Simulation summary

At the r2SCAN meta-GGA level, Mg₂AgGa₂Al₂ in C2/m shows a plasma frequency of 6.82 eV, a root-mean-square Fermi velocity of 10.6 ×10⁵ m/s, a resistivity–mean free path product (ρλ) of 11.6 ×10⁻¹⁶ Ω m², a min. plasma freq. of 6.00 eV, a maximum plasma frequency of 7.64 eV and a resistivity–mean free path product along the best axis of 9.66 ×10⁻¹⁶ Ω m².